Crystal, Space group, Theory, Result
cubic Cs₂RbFeCl₆, #225, HSE, size of the largest magnetic moment inside any iron atomic sphere 4.13 μ_B
cubic Cs₂AgYbCl₆, #225, HSE, size of the largest magnetic moment inside any ytterbium atomic sphere 0.98 μ_B
orthorhombic LiPd₂O₄, #74, HSE, size of the largest magnetic moment inside any palladium atomic sphere 0.56 μ_B; size of the largest magnetic moment inside any oxygen atomic sphere 0.17 μ_B
tetragonal TlCrBrCl₂, #123, HSE, size of the largest magnetic moment inside any chromium atomic sphere 3.49 μ_B